DFT results

| compound | space group | system | theory | result |
|---|---|---|---|---|
| Li7TaO6 | No. 146 | Mn_Li (site 1 of 3), 1 in 14 | r2SCAN+rVV10 | net spin moment of the cell 4 μB; largest spin moment on one atom 4.231 μB |
| 4H-SiC | - | substitutional vanadium impurity at the Si site, site 2a at 0 0 0 | HSE06 hybrid DFT | zero phonon line (hole capture at charge -1) 1.93 eV; emission peak if radiative (hole capture at charge -1) 1.63 eV |